{"formula": "Hg2Zn3O5", "sg": "Pc, #7", "xc": "r²SCAN+rVV10", "conventional cell volume (80 atoms) [Å³]": 1054}
{"formula": "Al4AsTe3", "sg": "I4/mmm, #139", "xc": "DFT-HSE06", "unit cell volume [Å³]": 365.9, "number of atoms in the cell": 16}